[PET-OMat-S (machine-learned potential)] MoAlCu4 (#5): unit cell volume (12 atoms) = 158.0 Å³
[DFT-PBEsol] Sn6SSe2Te3 (#12): unit-cell volume = 675.1 Å³, number of formula units Z = 2, volume per atom = 28.13 Å³
[r²SCAN+rVV10] Li2HgPb (#225): unit cell volume (Z = 4) = 306.7 Å³, volume per atom = 19.17 Å³
[DFT-PBEsol] ZnGePSb (Cc): volume of the unit cell (16 atoms) = 375.7 Å³
[DFT-r2SCAN] Na3CrF6 (#14): unit cell volume = 242.4 Å³, number of atoms in the cell = 20
[DFT-r2SCAN] Ag3O2(SeO4) (#36): volume of the unit cell = 563.6 Å³, number of atoms in the cell = 40, volume per atom = 14.09 Å³
[DFT-r2SCAN] BaZr4N6 (#15): volume of the unit cell (Z = 4) = 686.0 Å³
[DFT-PBEsol] YZn4Ga2 (#65): unit-cell volume = 232.2 Å³, number of formula units Z = 2
[r²SCAN+rVV10] Cs2Ti2S9 (#146): conventional cell volume (hexagonal axes, 117 atoms) = 3143 Å³
[MACE-MPA-0 (machine-learned potential)] In2Al2PAs3 (P3m1): volume of the conventional unit cell = 204.4 Å³, number of atoms in the cell = 8
[MS-PBEl] Li2UO4 (#65): conventional cell volume (14 atoms) = 182.8 Å³
[DFT-r2SCAN] ScInO3 (#31): unit cell volume = 221.9 Å³, number of atoms in the cell = 20, volume per atom = 11.10 Å³